Simulation summary

| formula | symmetry | system | experiment | theory | remark | result |
|---|---|---|---|---|---|---|
| Fe2Sb2O7 | C2/m | - | - | PBEsol | not the ground state | lowest optical phonon at the zone centre (negative if imaginary) -65.15 cm⁻¹ |
| As2Se | P-3m1 | - | - | r2SCAN+rVV10 | - | volume 22.9 Å³/atom |
| RbTlThBr6 | P-31c | - | - | r2SCAN+rVV10 | - | mean Bader basin volume (Rb) 29.6 Å³; mean Bader basin volume (Tl) 34.0 Å³; mean Bader basin volume (Th) 21.3 Å³; mean Bader basin volume (Br) 43.1 Å³ |
| Ru2Rh4CoCu | C222 | - | - | HSE06 | doubtful | volume 13.3 Å³/atom |
| Mg(OH)2 on GaGeTe | - | - | - | HSE06 with r2SCAN's spin-orbit shift | - | calculated lower sheet's gap 1.58 eV; calculated upper sheet's gap 4.69 eV |
| K2LiUTe4 | P2/m | - | - | r2SCAN+rVV10 | - | energy above hull 75 meV/atom; cohesive energy 3.51 eV/atom; density 5.07 g/cm³; formation energy with spin-orbit coupling -1.089 eV/atom |
| DyPtPb | F-43m | lattice parameters set to DyAuPb values | - | r2SCAN | - | density of states within about 0.2 eV of the Fermi level 3.189 states/eV per atom; mean Fermi velocity 1.056 10⁵ m/s; spin polarisation near the Fermi level -72.41 %; largest spin moment on one atom 4.742 μB |
| Gd2MoO2 | I4/mmm | -1% uniaxial strain along [001] | - | HSE06 | - | net magnetic moment 3.60 μB/atom |
| Ba2CaSn2 | C2/m | - | - | HSE06 | - | calculated band gap 0.10 eV |
| BaGa2GeS6 | P1 | - | - | HSE06 | - | electronic permittivity 5.10; refractive index 2.26; birefringence 0.065; reflectance below the gap 0.149; electronic polarisability 32.6 Å³ per formula unit |
| TiW2 | I4/mmm | (110) surface, 11.1 Å film | - | rev-vdW-DF2 | - | density of states within about 0.2 eV of the Fermi level 0.938 states/eV per atom |
| Cs2Sb3O(PO4)3 | P-1 | T = 300 K | - | r2SCAN | - | lattice thermal conductivity (a) 0.53 W/(m K); lattice thermal conductivity (b) 0.68 W/(m K); lattice thermal conductivity (c) 0.49 W/(m K) |
| ScU3O10 | P-1 | - | - | r2SCAN+U | - | shear modulus 57.4 GPa; Young's modulus 150 GPa; Poisson ratio 0.31; density 7.29 g/cm³; hydrostatic bulk modulus 125 GPa; universal anisotropy index 3.1 |
| YSe2 | P21/c | - | - | r2SCAN | - | field gradient Vzz (Y) -3.07 ×10²¹ V/m²; field gradient's asymmetry (Y) 0.52 |
| BaAg5Ga2 | Immm | (010) surface, 7.5 Å film | - | r2SCAN+D4 | - | work function 3.54 eV |
| M-type LuTaO4 | C2/c | Cl on O's site, site 8f at 0.16 0.29 0.66 | - | r2SCAN with HSE06 band edges | further charges may be stable | unpaired electrons (charge +1) 0.00; unpaired electrons (charge 0) 1; unpaired electrons (charge -1) 0.00 |
| Ga5Al3N6As2 | P3m1 | - | - | HSE06 | - | density of states within about 0.4 eV of the Fermi level 0.074 states/eV per atom |
| Ni(BF4)F | C2/c | - | - | HSE06 | - | sizes of the largest moments within atomic spheres (Ni) 1.75 μB |
| Pt2AgGe4 | C2/m | - | - | r2SCAN | - | elastic constant (C11) 128 GPa; elastic constant (C12) 94.2 GPa; elastic constant (C13) 70.8 GPa; elastic constant (C22) 127 GPa; elastic constant (C23) 69.8 GPa; elastic constant (C33) 198 GPa |
| Mg6CdZnO8 | P4/mmm | - | - | r2SCAN | - | rms displacement along one axis at 0 K (Mg) 0.050 Å; rms displacement along one axis at 0 K (Cd) 0.032 Å; rms displacement along one axis at 0 K (Zn) 0.040 Å; rms displacement along one axis at 0 K (O) 0.054 Å |
| Ba2Ca2Bi2Se | I4/mmm | hole carriers | - | HSE06+SOC | - | Seebeck coefficient at 300 K (doping 1e+18 per cm³) 413 μV/K; Seebeck coefficient at 300 K (doping 1e+19 per cm³) 226 μV/K; Seebeck coefficient at 300 K (doping 1e+20 per cm³) 76 μV/K |
| Sr5Ag2O8 | I4/mmm | T = 600 K | - | r2SCAN | - | lattice thermal conductivity 2.5 W/(m K); isotopically pure lattice thermal conductivity 2.5 W/(m K); lattice thermal conductivity in 100 nm grains 2.1 W/(m K); lattice thermal diffusivity 0.93 mm²/s; isochoric heat capacity 2.65 MJ/(m³ K); heat capacity weighted anharmonic linewidth percent of frequency 6.0 |
| Tl4MoO5 | I-4 | start: r²SCAN | - | G₀W₀@r2SCAN | - | least direct gap by G0W0 from r2SCAN 3.62 eV; excess of the least direct gap over the band gap by G0W0 from r2SCAN 0.36 eV |
| Ba3UTe7 | Imm2 | - | - | r2SCAN+rVV10 | - | mean Bader basin volume (Ba) 28.7 Å³; mean Bader basin volume (U) 22.2 Å³; mean Bader basin volume (Te) 43.5 Å³ |
| Ag3Cl5F | P-1 | - | - | r2SCAN+rVV10 | - | formation energy -0.66 eV/atom |
| Ag5Zn2Al2 | P-1 | - | - | r2SCAN | - | resistivity times mean free path along worst axis 13.0 ×10⁻¹⁶ Ω m² |
| Sc2FeRuRh4B2 | P4/mbm | - | - | r2SCAN | - | states at the Fermi level 0.23 per eV per atom |
| Mg3TeSe2 | Cc | Li-on-Mg substitution, on the 4a site, fractional coordinates 0.03, 0.24, 0.5 | - | r2SCAN+rVV10 with HSE06 band edges | further charges may be stable | transition level above valence band (0/-1) 1.10 eV; transition level below conduction band (0/-1) 2.14 eV |
| MoSeS | P-3m1 | neutral Se vacancy | - | r2SCAN+rVV10 | - | change of the net moment by a vacancy 0.00 μB |
| ZnMoO4 | C2/c | - | ZnMoO4 (wolframite, P2/c): band gap = 3.22 eV | HSE06 | - | calculated smallest direct gap 4.538 eV |
| FePtAu2 | P4mm | - | - | r2SCAN | - | states at the Fermi level 0.53 per eV per atom |
| zincblende BN | F-43m | interstitial He diffusion, net charge 0 | - | HSE06 | - | migration barrier (in all three dimensions) 2.40 eV |